Calculated properties

Cl6Mg2Zn [No. 12] / PBE+D3 (remark: doubtful: the cell isn't fully relaxed) / cell volume V (18 atoms): 400.1 Å³ / volume per atom: 22.23 Å³
MgCd6SeTe6 [R3m] / HSE06 / cell volume (hexagonal axes): 1431 Å³ / number of atoms in the cell: 42
BiRh4Sb3Sr2 [No. 115] / r²SCAN / conventional cell volume: 226.1 Å³ / number of formula units Z: 1
CoV [No. 123] / PBE / volume of the conventional unit cell: 23.42 Å³ / number of atoms in the cell: 2
Ti2CH2 [P3m1] / optB86b-vdW / unit cell volume: 40.60 Å³ / number of atoms in the cell: 5
CoSi [Pnma] / OFR2 / conventional cell volume (Z = 4): 90.51 Å³
B2NSb [No. 35] / PBE+D3(BJ) / unit-cell volume (Z = 2): 119.0 Å³
hcp Fe [P63/mmc] / LDA / conventional cell volume (2 atoms): 19.16 Å³ / volume per atom: 9.581 Å³